Simulation summary

Task: estimate the r2SCAN+U result for V2YbO6 [C2/m, No. 12].
Answer: conventional cell volume 213.7 Å³ and number of formula units Z 2

Task: estimate the DFT-HSE06 result for mercuric telluride (HgTe) [F-43m, No. 216].
Answer: volume of the conventional unit cell 283.4 Å³ and number of formula units Z 4

Q: What does DFT-PBE give for W3Mo2Si10 [C2/m]?
A: The volume of the unit cell is 408.4 Å³, the number of atoms in the cell is 30 and the volume per atom is 13.61 Å³.

Q: What does DFT-PBEsol give for ZrSnGeSiO8 [P1]?
A: The unit-cell volume (Z = 1) is 243.9 Å³.

Task: estimate the SevenNet-0 (machine-learned potential) result for Ti2GaLiO6 [P4/mmm, No. 123].
Answer: cell volume (10 atoms) 113.6 Å³

Q: What does DFT-r2SCAN give for MoTbB4 [Pbam, No. 55]?
A: The unit cell volume (Z = 4) is 255.1 Å³.

Q: What does DFT (LDA) give for La2S2Po [C2/m]?
A: The conventional cell volume is 296.1 Å³, the number of atoms in the cell is 10 and the volume per atom is 29.61 Å³.

Q: What does WC give for Zr3Se2S [R32]?
A: The cell volume V (hexagonal axes) is 342.9 Å³ and the number of atoms in the cell is 18.